Simulation summary

AlZr₂N MAX phase; HSE06 hybrid DFT; total magnetic moment per formula unit: 0.00 μB
zinc aluminum selenide in I4̄; vdW-DF-cx; net moment per formula unit: 0.00 μB
MnOF in C2/m; r2SCAN+U; net magnetic moment per formula unit: 0.00 μB
CoMnLuSi₂ in I4̄m2; r2SCAN meta-GGA; magnetic moment: 3.52 μB per formula unit
Fe₂Cl₃F in C2/m; r2SCAN+U+rVV10; net moment: 0.00 μB/formula unit
langasite-type BNGS; r2SCAN meta-GGA; total spin moment per formula unit: 0.00 μB
Ce₂NOCl in P3m1; PBEsol+SOC (remark: other calculations of this phase find no net moment); magnetic moment per formula unit: 1.91 μB
Sn2Se5 in P1; r2SCAN+rVV10; magnetic moment per formula unit: 0.00 μB